Calculated properties

compound & symmetry & case & theory & γ$_{surf}$ [J/m²] \\
\hline
LuFe6Sn6 & P6/mmm & (10-11) surface & r2SCAN meta-GGA & 1.1 \\
tetragonal LaBaO & P4/nmm & (100) surface plane, terminated by LaBaO over LaBaO & r2SCAN+rVV10 & 0.6 \\